DFT results

r²SCAN run on Mg2SnS4 (space group No. 62) finished: electric field gradient V_zz at Sn = -3.75 ×10²¹ V/m², Sn-site field-gradient asymmetry parameter = 0.72
r2SCAN+rVV10 run on KAcS2 (space group No. 166) finished: electric field gradient V_zz at K = -0.63 ×10²¹ V/m², K-site field-gradient asymmetry parameter = 0.00, K quadrupolar coupling constant C_Q (absolute value) = 0.918 MHz, highest K NQR frequency = 0.459 MHz, electric field gradient V_zz at Ac = 13.4 ×10²¹ V/m², Ac-site field-gradient asymmetry parameter = 0.00
r²SCAN run on Zr2Fe2Zn (space group Immm) finished: electric field gradient V_zz at Zr = -1.48 ×10²¹ V/m², Zr-site field-gradient asymmetry parameter = 0.79, Zr quadrupolar coupling constant C_Q (absolute value) = 6.30 MHz, highest Zr NQR frequency = 1.72 MHz, electric field gradient V_zz at Fe = -4.62 ×10²¹ V/m², Fe-site field-gradient asymmetry parameter = 0.44
r²SCAN run on La6Sn3N2 (space group No. 139) finished: electric field gradient V_zz at N = -0.56 ×10²¹ V/m², N-site field-gradient asymmetry parameter = 0.00, N quadrupolar coupling constant C_Q (absolute value) = 0.278 MHz, highest N NQR frequency = 0.209 MHz
r2SCAN+U run on Bi6FeNb3O18 (space group No. 1) finished: electric field gradient V_zz at Fe = -4.04 ×10²¹ V/m², Fe-site field-gradient asymmetry parameter = 0.79
r²SCAN run on CaLaPt2In4 (space group Amm2) finished: electric field gradient V_zz at Ca = 3.21 ×10²¹ V/m², Ca-site field-gradient asymmetry parameter = 0.89, Ca quadrupolar coupling constant C_Q (absolute value) = 3.17 MHz, highest Ca NQR frequency = 0.621 MHz, electric field gradient V_zz at La = 12.4 ×10²¹ V/m², La-site field-gradient asymmetry parameter = 0.35
r²SCAN run on CaIn4Sn (space group No. 63) finished: electric field gradient V_zz at Ca = -1.28 ×10²¹ V/m², Ca-site field-gradient asymmetry parameter = 0.65, Ca quadrupolar coupling constant C_Q (absolute value) = 1.26 MHz, highest Ca NQR frequency = 0.259 MHz, electric field gradient V_zz at Sn = -13.0 ×10²¹ V/m², Sn-site field-gradient asymmetry parameter = 0.33
r2SCAN+rVV10 run on SrRhSb2 (space group No. 63) finished: electric field gradient V_zz at Sr = 1.32 ×10²¹ V/m², Sr-site field-gradient asymmetry parameter = 0.13, Sr quadrupolar coupling constant C_Q (absolute value) = 9.76 MHz, highest Sr NQR frequency = 1.63 MHz, electric field gradient V_zz at Rh = -3.58 ×10²¹ V/m², Rh-site field-gradient asymmetry parameter = 0.20
r2SCAN+rVV10 run on BaBiAlSe4 (space group No. 11) finished: electric field gradient V_zz at Ba = -5.61 ×10²¹ V/m², Ba-site field-gradient asymmetry parameter = 0.11, Ba quadrupolar coupling constant C_Q (absolute value) = 32.0 MHz, highest Ba NQR frequency = 16.1 MHz, electric field gradient V_zz at Bi = 24.7 ×10²¹ V/m², Bi-site field-gradient asymmetry parameter = 0.76
r²SCAN run on Y2ZrAg (space group P4/mmm) finished: electric field gradient V_zz at Ag = -4.18 ×10²¹ V/m², Ag-site field-gradient asymmetry parameter = 0.00
r²SCAN run on CsRaSiO3(OH) (space group No. 4) finished: electric field gradient V_zz at Cs = -8.93 ×10²¹ V/m², Cs-site field-gradient asymmetry parameter = 0.45, Cs quadrupolar coupling constant C_Q (absolute value) = 0.740 MHz, highest Cs NQR frequency = 0.155 MHz, electric field gradient V_zz at Ra = -33.7 ×10²¹ V/m², Ra-site field-gradient asymmetry parameter = 0.55
r²SCAN run on Y2Ni4InGa3 (space group No. 115) finished: electric field gradient V_zz at Y = 3.72 ×10²¹ V/m², Y-site field-gradient asymmetry parameter = 0.12, electric field gradient V_zz at In = -7.59 ×10²¹ V/m², In-site field-gradient asymmetry parameter = 0.00, In quadrupolar coupling constant C_Q (absolute value) = 142 MHz, highest In NQR frequency = 23.6 MHz
r²SCAN run on Pd5TlP (space group No. 123) finished: electric field gradient V_zz at Tl = 2.30 ×10²¹ V/m², Tl-site field-gradient asymmetry parameter = 0.00, electric field gradient V_zz at P = -0.07 ×10²¹ V/m², P-site field-gradient asymmetry parameter = 0.00
r²SCAN run on YNi4Sn6 (space group I-42m) finished: electric field gradient V_zz at Y = 3.81 ×10²¹ V/m², Y-site field-gradient asymmetry parameter = 0.00, electric field gradient V_zz at Ni = -2.35 ×10²¹ V/m², Ni-site field-gradient asymmetry parameter = 0.04, Ni quadrupolar coupling constant C_Q (absolute value) = 9.19 MHz, highest Ni NQR frequency = 4.60 MHz
r²SCAN run on NaBaY(BO3)2 (space group No. 148) finished: electric field gradient V_zz at Na = 2.04 ×10²¹ V/m², Na-site field-gradient asymmetry parameter = 0.00, Na quadrupolar coupling constant C_Q (absolute value) = 5.12 MHz, highest Na NQR frequency = 2.56 MHz, electric field gradient V_zz at Ba = 10.9 ×10²¹ V/m², Ba-site field-gradient asymmetry parameter = 0.00
r2SCAN+rVV10 run on La4IrPSe2 (space group P2/m) finished: electric field gradient V_zz at P = -1.64 ×10²¹ V/m², P-site field-gradient asymmetry parameter = 0.61
r²SCAN run on Ba6ZnIn (space group No. 139) finished: electric field gradient V_zz at Zn = -0.58 ×10²¹ V/m², Zn-site field-gradient asymmetry parameter = 0.00, Zn quadrupolar coupling constant C_Q (absolute value) = 1.70 MHz, highest Zn NQR frequency = 0.510 MHz, electric field gradient V_zz at In = 1.82 ×10²¹ V/m², In-site field-gradient asymmetry parameter = 0.00
r²SCAN run on LiSrSbS3 (space group No. 14) finished: electric field gradient V_zz at Li = -0.079 ×10²¹ V/m², Li-site field-gradient asymmetry parameter = 0.83, Li quadrupolar coupling constant C_Q (absolute value) = 0.076 MHz, highest Li NQR frequency = 0.042 MHz, electric field gradient V_zz at Sr = -3.23 ×10²¹ V/m², Sr-site field-gradient asymmetry parameter = 0.59
r2SCAN+rVV10 run on SnH3SBr3 (space group No. 26) finished: electric field gradient V_zz at Sn = -2.81 ×10²¹ V/m², Sn-site field-gradient asymmetry parameter = 0.10, electric field gradient V_zz at S = -12.6 ×10²¹ V/m², S-site field-gradient asymmetry parameter = 0.25, S quadrupolar coupling constant C_Q (absolute value) = 21.2 MHz, highest S NQR frequency = 10.7 MHz
r2SCAN+rVV10 run on Y6VBi2 (space group No. 189) finished: electric field gradient V_zz at V = 3.01 ×10²¹ V/m², V-site field-gradient asymmetry parameter = 0.00, V quadrupolar coupling constant C_Q (absolute value) = 3.79 MHz, highest V NQR frequency = 0.811 MHz, electric field gradient V_zz at Bi = -0.61 ×10²¹ V/m², Bi-site field-gradient asymmetry parameter = 0.00
r²SCAN run on Ag3In (space group No. 194) finished: electric field gradient V_zz at Ag = 1.00 ×10²¹ V/m², Ag-site field-gradient asymmetry parameter = 0.75, electric field gradient V_zz at In = -0.48 ×10²¹ V/m², In-site field-gradient asymmetry parameter = 0.00, In quadrupolar coupling constant C_Q (absolute value) = 8.91 MHz, highest In NQR frequency = 1.48 MHz
r²SCAN run on Sc2Zr2Co3 (space group No. 199) finished: electric field gradient V_zz at Sc = -1.03 ×10²¹ V/m², Sc-site field-gradient asymmetry parameter = 0.06, Sc quadrupolar coupling constant C_Q (absolute value) = 5.50 MHz, highest Sc NQR frequency = 1.18 MHz, electric field gradient V_zz at Zr = 3.68 ×10²¹ V/m², Zr-site field-gradient asymmetry parameter = 0.13
r²SCAN run on Sc3RhIr2Sn3 (space group No. 189) finished: electric field gradient V_zz at Sn = 13.1 ×10²¹ V/m², Sn-site field-gradient asymmetry parameter = 0.28
r²SCAN run on Ti7Co3 (space group No. 186) finished: electric field gradient V_zz at Co = 9.05 ×10²¹ V/m², Co-site field-gradient asymmetry parameter = 0.32, Co quadrupolar coupling constant C_Q (absolute value) = 91.9 MHz, highest Co NQR frequency = 19.5 MHz